ZrGeTeSe3 [No. 36], at 300 K by r²SCAN+rVV10 -> frequency below which heat is carried (50%) 38 cm-1, frequency below which heat is carried (90%) 87 cm-1
LaNiZn2 [No. 160] by r2SCAN meta-GGA -> formation energy -0.33 eV per atom